DFT results

Q: What does DFT (r2SCAN) give for tetragonal ZrIrGa5 [#123]?
A: The a-axis lattice constant is 4.222 angstrom, the unit-cell edge length c is 6.684 angstrom, the ρ is 8.810 g/cc and the average nearest-neighbor distance ⟨dNN⟩ is 2.624 angstrom.

Q: What does PET-OMAD-S (machine-learned potential) give for tetragonal BaCdSb2 [#129]?
A: The atomic volume is 30.8 Å³/atom.

Q: What does DFT (r2SCAN) give for trigonal BiPtAlO6 [#163] (at 600 kelvin)?
A: The intragranular κ_lat along the a axis (grain size 100 nm) is 5.5 W m-1 K-1, the intragranular κ_lat along the b axis (grain size 100 nm) is 5.5 W m-1 K-1 and the lattice thermal conductivity κL of an individual 100 nm crystallite along the c axis is 6.0 W m-1 K-1.

Task: estimate the PET-OMAD-S (machine-learned potential) result for monoclinic Ga2Al4PNAs4 [#8].
Answer: compression modulus 78 GPa

Task: estimate the r2SCAN shifted to the HSE06 gap result for tetragonal CaAgInF6 [#102].
Answer: static refractive index n(0) 1.49, optical permittivity ε_opt 2.21, refractive index at 589 nm 1.50, double refraction at long wavelengths 0.020, double refraction for 589 nm light 0.020 and V-number 63

Q: What does r2SCAN+rVV10 with HSE06 band edges give for the N_{Te} defect in tetragonal Ga2TeSe2 [#109] (in the growth environment that most promotes this defect)?
A: The formation energy ΔEf with the Fermi level at the center of the bandgap is 3.25 eV.

Q: What does hybrid DFT (HSE06) give for cubic Ra2FeThO6 [#225]?
A: The maximum absolute local magnetic moment on Fe (atomic-sphere integration) is 3.75 μ_B.

Q: What does r2SCAN with HSE06 band edges give for the β-Ga2O3(100)/FePt3 interface (remark: this method failed its lab check)?
A: The ΦBn is 1.16 eV and the ΦBp is 3.03 eV.

Task: estimate the hybrid DFT (HSE06) result for tetragonal Ga2SiSe [#122].
Answer: calculated E_gap 1.75 eV

Task: estimate the r2SCAN+U result for Sr6Co2RuO12 [C2/m].
Answer: main component Vzz of the EFG tensor at Co 11.5 ×10²¹ V/m², electric field gradient asymmetry η at the cobalt nucleus 0.86, unsigned quadrupole coupling constant (QCC) of Co 117 MHz, highest Co NQR frequency 23.1 MHz, main component Vzz of the EFG tensor at Ru -2.75 ×10²¹ V/m² and electric field gradient asymmetry η at the ruthenium nucleus 0.13

Task: estimate the DFT (r2SCAN) result for LaRu2GeN [Cmcm].
Answer: La 5d PDOS at EF (states/eV/La atom) 0.32, La 4f PDOS at EF (states/eV/La atom) 0.060, Ru 4d PDOS at EF (states/eV/Ru atom) 0.73, Ge 4s PDOS at EF (states/eV/Ge atom) 0.025, Ge 4p PDOS at EF (states/eV/Ge atom) 0.14 and N 2p PDOS at EF (states/eV/N atom) 0.18

Task: estimate the r2SCAN+D3(BJ)-ATM+SOC result for tetragonal AgAlSnSe4 [#82].
Answer: atomic volume 26.9 Å³/atom

Q: What does DFT (r2SCAN) give for orthorhombic ZnCrSnS4 [#74]?
A: The magnetic moment per atom is 0.39 μB per atom.

Q: What does GW (G0W0@r2SCAN) give for rhombohedral TlDySe2 [#166] (remark: 4f levels left out)?
A: The calculated E_gap is 2.31 eV.

Task: estimate the r2SCAN+rVV10 and r2SCAN result for SrCaMgSbP [Cmc21].
Answer: maximum thickness-shear electromechanical coupling coefficient k² 4.9 %, maximum e31,f of a clamped film 0.71 C m⁻² and largest piezoelectric energy harvesting (PEH) figure of merit 3.8 GPa

Task: estimate the hybrid DFT (HSE06) result for monoclinic VSnS4 [#14].
Answer: magnetic moment per atom 0.23 μB per atom

Q: What does DFT (PBEsol) give for triclinic BaAg2VTeS2Se [#1]?
A: The ρ is 5.514 g/cc, the average nearest-neighbor distance ⟨dNN⟩ is 2.475 angstrom, the a-axis lattice constant is 6.329 angstrom, the cell length b is 6.342 angstrom, the unit-cell edge length c is 6.527 angstrom and the avg. NN distance at the V site (4 neighbors) is 2.334 angstrom.

Q: What does r2SCAN+rVV10 give for monoclinic NaTl3Np2S6 [#12]?
A: The formation energy per atom is -1.27 eV per atom.

Task: estimate the DFT (r2SCAN) result for Ba2Zr7O16 [R-3].
Answer: specific heat capacity at 300 K 0.425 J/(g K)

Q: What does DFT (r2SCAN) give for the (010) surface of TbGa [Cmcm] (ending in Tb over Ga)?
A: The surface formation energy is 0.83 J/m2.

Task: estimate the DFT (PBEsol) result for SrPtTe [I41md].
Answer: lowest optical phonon frequency at Γ (imaginary shown as negative) 32.84 cm⁻¹

Q: What does hybrid DFT (HSE06) give for tetragonal Nb2In [#139]?
A: The lowest optical phonon frequency at Γ (imaginary shown as negative) is 153.4 cm⁻¹.

Task: estimate the DFT (r2SCAN) result for tetragonal Sm9Ga4 [#87].
Answer: single-crystal elastic constant C16 -0.5 GPa

Task: estimate the DFT (r2SCAN) result for orthorhombic CaYCuSe3 [#63].
Answer: shortest Cu–Se bond length 2.43 angstrom, shortest Y–Se bond length 2.85 angstrom and shortest Ca–Se bond length 2.99 angstrom

Q: What does DFT (r2SCAN) give for a (103)-oriented surface of tetragonal Fe2Ir [#139]?
A: The workfunction is 4.98 eV.

Task: estimate the DD-RSH-CAM result for the Ti_{In} defect in orthorhombic In2TiO5 [#62] (multiplicity 4, Wyckoff letter c, fractional position 0.17, 0.25, 0.74) (remark: further charges may be stable).
Answer: (+/0) level relative to the valence band maximum 3.56 eV and (+/0) level's depth below the conduction band minimum 0.95 eV

Task: estimate the DFT (r2SCAN) result for cubic BaPdAl [#198].
Answer: formation energy per atom -0.64 eV per atom

Q: What does DFT (r2SCAN) give for hexagonal La2Au12Al7 [#174]?
A: The density of states at the Fermi energy is 0.38 per eV per atom.

Q: What does DFT (r2SCAN) give for triclinic Bi6CdO4(PO4)4 [#2]?
A: The shortest P–O bond length is 1.54 angstrom, the shortest Bi–O bond length is 2.10 angstrom and the shortest Cd–O bond length is 2.29 angstrom.

Q: What does r2SCAN+rVV10 with HSE06 band edges give for the Vac_{Te} defect in tetragonal ordered Mg0.2Hg0.4Cd0.4Te [#119] (multiplicity 2, Wyckoff letter c, fractional position 0, 0.5, 0.25)?
A: The (2+/0) level relative to the valence band maximum is 0.49 eV, the (2+/0) level's depth below the conduction band minimum is 0.56 eV, the (0/2−) level relative to the valence band maximum is 0.96 eV and the (0/2−) level's depth below the conduction band minimum is 0.09 eV.

Q: What does DFT (r2SCAN) give for ZrZnAl [P-6m2]?
A: The density of states at the Fermi energy is 0.35 per eV per atom.

Q: What does DFT (r2SCAN) give for orthorhombic MgHf2Ti2 [#65]?
A: The calculated energy gap including spin-orbit interaction is 0.00 eV.